Simulation summary

We ran DFT (r2SCAN) on monoclinic SrYAgS₃ (space group P2₁/m) and found that its elastic constant (C44) is 27.7 GPa, its elastic constant (C55) is 26.3 GPa, its elastic constant (C66) is 38.8 GPa, its elastic constant (C15) is -6.7 GPa, its elastic constant (C25) is 2.6 GPa and its elastic constant (C35) is 0.9 GPa.
When monoclinic FePdCu (space group C2/m) is calculated with DFT (r2SCAN), the elastic constant (C11) is 250 GPa, the elastic constant (C12) is 149 GPa, the elastic constant (C13) is 112 GPa, the elastic constant (C22) is 219 GPa, the elastic constant (C23) is 157 GPa and the elastic constant (C33) is 246 GPa.
We ran DFT (r2SCAN) on triclinic Hf₇TiO₁₆ (space group P-1) and found that its elastic constant (C45) is 3.4 GPa, its elastic constant (C46) is -10.7 GPa and its elastic constant (C56) is 17.7 GPa.
When tetragonal TaRhIrAl (space group I-4m2) is calculated with DFT (r2SCAN), the elastic constant (C11) is 338 GPa, the elastic constant (C12) is 231 GPa, the elastic constant (C13) is 192 GPa, the elastic constant (C33) is 411 GPa, the elastic constant (C44) is 95.5 GPa and the elastic constant (C66) is 193 GPa.
When monoclinic BaAg₂GeSe₂S₂ (space group C2) is calculated with r2SCAN+rVV10, the elastic constant (C44) is 21.8 GPa, the elastic constant (C55) is 21.4 GPa, the elastic constant (C66) is 18.6 GPa, the elastic constant (C15) is -11.6 GPa, the elastic constant (C25) is -9.6 GPa and the elastic constant (C35) is -12.6 GPa.
We ran DFT (r2SCAN) on orthorhombic TiAlSi (space group Cmcm) and found that its elastic constant (C11) is 232 GPa, its elastic constant (C12) is 59.2 GPa, its elastic constant (C13) is 122 GPa, its elastic constant (C22) is 239 GPa, its elastic constant (C23) is 30.4 GPa and its elastic constant (C33) is 269 GPa.
When orthorhombic YMg₆Zn₆ (space group Immm) is calculated with DFT (r2SCAN), the elastic constant (C11) is 119 GPa, the elastic constant (C12) is 38.9 GPa, the elastic constant (C13) is 27.8 GPa, the elastic constant (C22) is 131 GPa, the elastic constant (C23) is 16.7 GPa and the elastic constant (C33) is 140 GPa.
When monoclinic NiCoS₄ (space group P2₁/c) is calculated with DFT (r2SCAN), the elastic constant (C44) is 73.1 GPa, the elastic constant (C55) is 75.0 GPa, the elastic constant (C66) is 74.9 GPa, the elastic constant (C15) is -0.4 GPa, the elastic constant (C25) is -4.9 GPa and the elastic constant (C35) is 7.3 GPa.
We ran DFT (r2SCAN) on Ti5Co4Pd (space group P4/mmm) and found that its elastic constant (C11) is 224 GPa, its elastic constant (C12) is 102 GPa, its elastic constant (C13) is 137 GPa, its elastic constant (C33) is 217 GPa, its elastic constant (C44) is 79.3 GPa and its elastic constant (C66) is 80.5 GPa.
When monoclinic Gd₅V₂O₁₂ (space group C2) is calculated with r2SCAN+U and HSE06, the elastic constant (C44) is 56.7 GPa, the elastic constant (C55) is 73.8 GPa, the elastic constant (C66) is 69.0 GPa, the elastic constant (C15) is 8.2 GPa, the elastic constant (C25) is 5.6 GPa and the elastic constant (C35) is 4.5 GPa.
We ran DFT (r2SCAN) on orthorhombic LaMgRuIn₃ (space group Pmma) and found that its elastic constant (C11) is 90.1 GPa, its elastic constant (C12) is 55.5 GPa, its elastic constant (C13) is 56.0 GPa, its elastic constant (C22) is 103 GPa, its elastic constant (C23) is 57.1 GPa and its elastic constant (C33) is 106 GPa.
We ran DFT (r2SCAN) on orthorhombic Sr₂Ag₅Zn₄ (space group Fmmm) and found that its elastic constant (C11) is 91.3 GPa, its elastic constant (C12) is 42.4 GPa, its elastic constant (C13) is 60.7 GPa, its elastic constant (C22) is 69.6 GPa, its elastic constant (C23) is 48.9 GPa and its elastic constant (C33) is 96.1 GPa.
We ran r2SCAN+U on monoclinic SrMn₃O(PO₄)₃ (space group P2₁/m) and found that its elastic constant (C44) is 41.4 GPa, its elastic constant (C55) is 27.7 GPa, its elastic constant (C66) is 51.3 GPa, its elastic constant (C15) is -6.0 GPa, its elastic constant (C25) is -4.1 GPa and its elastic constant (C35) is 13.1 GPa.
When Fe4Ni3Si (space group Immm) is calculated with DFT (r2SCAN), the elastic constant (C44) is 97.3 GPa, the elastic constant (C55) is 112 GPa and the elastic constant (C66) is 90.0 GPa.
We ran DFT (r2SCAN) on trigonal Hf₄Ge₂CN (space group P-3m1) and found that its elastic constant (C11) is 276 GPa, its elastic constant (C12) is 98.5 GPa, its elastic constant (C13) is 129 GPa, its elastic constant (C33) is 293 GPa, its elastic constant (C44) is 126 GPa and its elastic constant (C14) is 0.6 GPa.
We ran DFT (r2SCAN) on cubic V₆FeGe (space group Pm-3) and found that its elastic constant (C11) is 340 GPa, its elastic constant (C12) is 109 GPa and its elastic constant (C44) is 83.0 GPa.
When triclinic C₁₂H₁₀ClIN₂ (space group P-1) is calculated with r2SCAN+rVV10, the elastic constant (C45) is 0.1 GPa, the elastic constant (C46) is 0.5 GPa and the elastic constant (C56) is 0.2 GPa.
When orthorhombic Y₂Ni₂In (space group Cmmm) is calculated with DFT (r2SCAN), the elastic constant (C44) is 44.7 GPa, the elastic constant (C55) is 50.8 GPa and the elastic constant (C66) is 58.1 GPa.
When monoclinic Y₂V₂Si₂C (space group C2/m) is calculated with DFT (r2SCAN), the elastic constant (C44) is 109 GPa, the elastic constant (C55) is 77.1 GPa, the elastic constant (C66) is 76.9 GPa, the elastic constant (C15) is 20.7 GPa, the elastic constant (C25) is -2.3 GPa and the elastic constant (C35) is -3.6 GPa.
When triclinic Ba₂Fe₃HP₆O₂₂ (space group P-1) is calculated with r2SCAN+U, the elastic constant (C45) is 7.3 GPa, the elastic constant (C46) is -11.8 GPa and the elastic constant (C56) is -4.8 GPa.
We ran DFT (r2SCAN) on orthorhombic ScAgZnSn (space group Pmmm) and found that its elastic constant (C44) is 45.7 GPa, its elastic constant (C55) is 43.3 GPa and its elastic constant (C66) is 54.9 GPa.
When La2Pd12Si7 (space group P-3) is calculated with DFT (r2SCAN), the elastic constant (C11) is 234 GPa, the elastic constant (C12) is 115 GPa, the elastic constant (C13) is 128 GPa, the elastic constant (C33) is 186 GPa, the elastic constant (C44) is 70.6 GPa and the elastic constant (C14) is -4.3 GPa.
When hexagonal Y₃Mg₃RhCuAu (space group P-6) is calculated with DFT (r2SCAN), the elastic constant (C11) is 98.3 GPa, the elastic constant (C12) is 50.9 GPa, the elastic constant (C13) is 66.2 GPa, the elastic constant (C33) is 94.4 GPa and the elastic constant (C44) is 32.7 GPa.
When monoclinic Ge₃Te₄ (space group C2/m) is calculated with r2SCAN+rVV10, the elastic constant (C44) is 14.9 GPa, the elastic constant (C55) is 18.1 GPa, the elastic constant (C66) is 23.9 GPa, the elastic constant (C15) is 2.0 GPa, the elastic constant (C25) is 1.3 GPa and the elastic constant (C35) is 1.0 GPa.
We ran DFT (r2SCAN) on RbZn(HSeO3)2Br (space group P2/c) and found that its elastic constant (C44) is 16.9 GPa, its elastic constant (C55) is 15.0 GPa, its elastic constant (C66) is 9.2 GPa, its elastic constant (C15) is 0.1 GPa, its elastic constant (C25) is 1.7 GPa and its elastic constant (C35) is -10.0 GPa.
We ran r2SCAN+rVV10 on triclinic C₁₃H₁₈Cl₂FeN₄O (space group P1) and found that its elastic constant (C11) is 24.7 GPa, its elastic constant (C12) is 11.9 GPa, its elastic constant (C13) is 9.0 GPa, its elastic constant (C22) is 19.2 GPa, its elastic constant (C23) is 12.9 GPa and its elastic constant (C33) is 24.9 GPa.
When monoclinic PuH₂CP₂O₆ (space group C2/m) is calculated with DFT (r2SCAN), the elastic constant (C44) is 34.0 GPa, the elastic constant (C55) is 35.2 GPa, the elastic constant (C66) is 23.6 GPa, the elastic constant (C15) is -11.8 GPa, the elastic constant (C25) is 0.2 GPa and the elastic constant (C35) is 3.5 GPa.
When orthorhombic YSc₄Zr (space group Amm2) is calculated with DFT (r2SCAN), the elastic constant (C44) is 29.6 GPa, the elastic constant (C55) is 33.9 GPa and the elastic constant (C66) is 31.2 GPa.
We ran DFT (r2SCAN) on Zr2TiN3 (space group I4/mmm) and found that its elastic constant (C11) is 485 GPa, its elastic constant (C12) is 200 GPa, its elastic constant (C13) is 122 GPa, its elastic constant (C33) is 500 GPa, its elastic constant (C44) is 132 GPa and its elastic constant (C66) is 218 GPa.
We ran r2SCAN+U on AgMnO3 (space group P-1) and found that its elastic constant (C45) is 14.9 GPa, its elastic constant (C46) is -0.9 GPa and its elastic constant (C56) is -1.5 GPa.
We ran DFT (r2SCAN) on monoclinic CoSi (space group C2/m) and found that its elastic constant (C44) is 97.3 GPa, its elastic constant (C55) is 146 GPa, its elastic constant (C66) is 137 GPa, its elastic constant (C15) is -33.2 GPa, its elastic constant (C25) is 16.1 GPa and its elastic constant (C35) is -22.1 GPa.
When Ag2CuSnSe3S (space group Cm) is calculated with r2SCAN+rVV10, the elastic constant (C11) is 81.2 GPa, the elastic constant (C12) is 39.7 GPa, the elastic constant (C13) is 58.1 GPa, the elastic constant (C22) is 83.6 GPa, the elastic constant (C23) is 59.0 GPa and the elastic constant (C33) is 84.3 GPa.